Computed values

When the K 2p3/2 core level of trigonal V2MnBaK2O8 (#164) is calculated with HSE06 hybrid DFT, the binding energy with respect to the top of the valence band is 289.94 eV.
We ran r2SCAN meta-GGA on the Hf 4f core level of orthorhombic-I HfO2 (reference: hafnium, in space group 194) and found that its binding energy with respect to the top of the valence band is 14.24 eV, its binding energy shift ΔEB is 0.04 eV, its initial-state contribution to the binding energy shift is -1.86 eV and its core-level shift due to final-state effects is 1.91 eV.
We ran r2SCAN meta-GGA on the O 1s core level of orthorhombic VInO4 (#63) (reference: IrO2, in space group 136) and found that its binding energy with respect to the top of the valence band is 527.98 eV, its binding energy shift ΔEB is -2.02 eV, its initial-state contribution to the binding energy shift is -3.34 eV and its core-level shift due to final-state effects is 1.32 eV.
When the O 1s core level of clinopyroxene MgGeO3 (#15) (reference: IrO2, in space group 136) is calculated with r2SCAN meta-GGA, the binding energy with respect to the top of the valence band is 529.22 eV, the binding energy shift ΔEB is -0.78 eV, the initial-state contribution to the binding energy shift is -3.10 eV and the core-level shift due to final-state effects is 2.32 eV.
We ran r2SCAN meta-GGA on the Si 2p core level of orthorhombic Ba2SiO4 (#62) (reference: silicon, in space group 227) and found that its binding energy with respect to the top of the valence band is 98.49 eV, its binding energy shift ΔEB is -0.30 eV, its initial-state contribution to the binding energy shift is -2.32 eV and its core-level shift due to final-state effects is 2.02 eV.
We ran HSE06 hybrid DFT on the La 3d5/2 core level of orthorhombic YLaO3 (#73) and found that its binding energy with respect to the top of the valence band is 826.47 eV.
We ran HSE06 hybrid DFT on the Ag 3d5/2 core level of AgAlSi2O6 (C2/c) and found that its binding energy with respect to the top of the valence band is 364.57 eV.
We ran HSE06 hybrid DFT on the Cu 2p3/2 core level of wurtzite-stannite SnZnCu2S4 and found that its binding energy with respect to the top of the valence band is 929.48 eV.
We ran r2SCAN meta-GGA on the O 1s core level of BaGd2O4 (Pnma) (reference: IrO2, in space group 136) and found that its binding energy with respect to the top of the valence band is 527.37 eV, its binding energy shift ΔEB is -2.63 eV, its initial-state contribution to the binding energy shift is -3.94 eV and its core-level shift due to final-state effects is 1.31 eV.
When the As 3d5/2 core level of cubic ordered Ga0.25Al0.75As (#215) is calculated with HSE06 hybrid DFT, the binding energy with respect to the top of the valence band is 39.64 eV.
When the Ba 3d5/2 core level of tetragonal AgBaTeF (#129) is calculated with HSE06 hybrid DFT, the binding energy with respect to the top of the valence band is 775.85 eV.
We ran r²SCAN+U on the Fe 2p3/2 core level of alpha-Fe2O3 (#167) and found that its binding energy with respect to the top of the valence band is 711.38 eV.